Computed values

DFT (r2SCAN) predicts that LaFeN2 (space group P3121) has a density of 6.26 g/cm³, an energy above competing phases of -85 meV/atom and a cohesive energy of 5.56 eV/atom.

r2SCAN+rVV10 gives PtHfLi2Sb2 (space group P-4m2, no. 115) a density of 8.44 g/cm³, a cohesive energy of 4.28 eV/atom and a states at Fermi level of 0.06 per eV per atom.